First-principles data

With DFT-r2SCAN, we obtain for Mo2As3 [C2/m] a volume of the unit cell (20 atoms) of 348.5 Å³.
Calculations on Bi2FeF11 [Ibam] with r2SCAN+U yield a unit-cell volume of 840.0 Å³, a number of atoms in the cell of 56 and a volume per atom of 15.00 Å³.
With DFT-PBEsol, we obtain for Mg4NbS3O2 [Cm] a unit cell volume (Z = 2) of 287.1 Å³.
With SOGGA11-X, we obtain for InGa2Al3P6 [P3m1] a unit-cell volume (12 atoms) of 256.9 Å³.
Calculations on BaCrN2 [Cmce] with DFT-r2SCAN yield a conventional cell volume of 519.4 Å³ and a number of atoms in the cell of 32.
With DFT-HSE06, we obtain for chalcopyrite CuBSe2 [I-42d] a cell volume of 271.6 Å³ and a number of atoms in the cell of 16.
With DFT-r2SCAN, we obtain for BaFe4O7 [Pmmn] a unit cell volume (Z = 2) of 315.4 Å³.
With DFT-PBEsol, we obtain for TiTa7 [R-3m] a cell volume (hexagonal axes, 48 atoms) of 841.4 Å³.